DFT results

DD-RSH-CAM predicts that Ba vacancy in Ba2YGaTe5 [Cmc21] (site 4a at 0 0.13 0.36) (remark: further charges may be stable) has a transition level above valence band (+2/0) of 0.44 eV, a transition level below conduction band (+2/0) of 0.91 eV, a transition level above valence band (0/-2) of 0.67 eV and a transition level below conduction band (0/-2) of 0.68 eV.
HSE06 predicts that the point defect S_{O} in As8 Hf1 O18 [#15] (8f site at (0.2, 0.44, 0.56)) has a transition level above valence band (+4/+3) of 0.75 eV, a transition level below conduction band (+4/+3) of 4.40 eV, a transition level above valence band (+3/+2) of 0.90 eV, a transition level below conduction band (+3/+2) of 4.25 eV, a transition level above valence band (+2/0) of 1.14 eV and a transition level below conduction band (+2/0) of 4.01 eV.
HSE06 gives the point defect Sc_{La} in a-La40O60 (mean across sites) (remark: this method failed its lab check; a learned potential made the glass; the carrier often lies away from the defect) a transition level above valence band (0/-1) of 4.06 eV and a transition level below conduction band (0/-1) of 0.70 eV.
HSE06 gives F on O's site in Na2Ba2UO2S4 [P-1] a transition level above valence band (+1/0) of 0.70 eV and a transition level below conduction band (+1/0) of 1.86 eV.
HSE06 gives Se on Si's site in Mg2SiSe4 [Pnma] a transition level above valence band (+2/+1) of 0.17 eV, a transition level below conduction band (+2/+1) of 2.89 eV, a transition level above valence band (+1/0) of 0.73 eV, a transition level below conduction band (+1/0) of 2.34 eV, a transition level above valence band (0/-1) of 1.66 eV and a transition level below conduction band (0/-1) of 1.41 eV.
r2SCAN+rVV10 with HSE06 band edges predicts that N on S's site in BS2 [P21/c] (site 4e at 0.24 0.03 0.27) has a transition level above valence band (0/-1) of 1.22 eV and a transition level below conduction band (0/-1) of 2.04 eV.
r2SCAN with HSE06 band edges predicts that the point defect Si_{Sb} in F6 Li1 Sb1 [#148] has a transition level above valence band (0/-1) of 4.28 eV and a transition level below conduction band (0/-1) of 3.49 eV.
DD-RSH-CAM predicts that the point defect W_{Ta} in wolframite-type GaTaO4 [#13] has a transition level above valence band (-2/-3) of 5.81 eV and a transition level below conduction band (-2/-3) of 0.54 eV.
HSE06 predicts that Ce on Ga's site in GaF3 [R-3c] has a transition level above valence band (+1/0) of 4.45 eV and a transition level below conduction band (+1/0) of 3.29 eV.
HSE06 gives the (Te_{As} + v_{As}) complex in zincblende AlAs (remark: Te_As–v_As can rearrange into a lower defect) a transition level above valence band (+2/0) of 0.92 eV and a transition level below conduction band (+2/0) of 1.17 eV.
r2SCAN with HSE06 band edges predicts that the point defect v_{Y} in N6 Sc5 Y1 [#12] has a transition level above valence band (+3/-3) of 0.23 eV and a transition level below conduction band (+3/-3) of 0.72 eV.
HSE06 predicts that Mn on Mg's site in BaMgO2 [P4/nmm] has a transition level above valence band (+2/+1) of 1.06 eV, a transition level below conduction band (+2/+1) of 3.13 eV, a transition level above valence band (+1/0) of 2.64 eV and a transition level below conduction band (+1/0) of 1.55 eV.